crystal, symmetry, theory, result
NaMgNpCl6, "P-31c, No. 163", r2SCAN+rVV10, volume magnetization μ0M 0.20 T
PtV5Te12, "Cm, No. 8", r2SCAN+rVV10, volume magnetization μ0M 0.19 T; degree of spin polarisation at the Fermi energy 36 %
Zr5Ga2Ge, "I4/mcm, No. 140", DFT (r2SCAN), volume magnetization μ0M 0.26 T; degree of spin polarisation at the Fermi energy -27 %
Ba2Sr6Ca, "C2/m, No. 12", DFT (r2SCAN), volume magnetization μ0M 0.012 T; degree of spin polarisation at the Fermi energy -21 %
NaLiMoCl6, P-31c, r2SCAN+U, volume magnetization μ0M 0.11 T
Co3Al, "Fm-3m, No. 225", DFT (r2SCAN), volume magnetization μ0M 1.25 T; degree of spin polarisation at the Fermi energy -56 %
Ba2NpNbO6, "C2/m, No. 12", DFT (r2SCAN), volume magnetization μ0M 0.30 T; degree of spin polarisation at the Fermi energy 100 %
Y6PtSn2, "P-62m, No. 189", DFT (r2SCAN), volume magnetization μ0M 0.15 T; degree of spin polarisation at the Fermi energy 63 %
CoMnFeS4, "P4122, No. 91", DFT (r2SCAN), volume magnetization μ0M 0.51 T; degree of spin polarisation at the Fermi energy -20 %
Tl2HgUCl6, P1, r2SCAN+U, volume magnetization μ0M 0.062 T
ScZr3Al8, R3m, DFT (r2SCAN), volume magnetization μ0M 0.019 T; degree of spin polarisation at the Fermi energy 23 %
Am2I5, "P21/m, No. 11", r2SCAN+rVV10, volume magnetization μ0M 0.54 T; degree of spin polarisation at the Fermi energy 100 %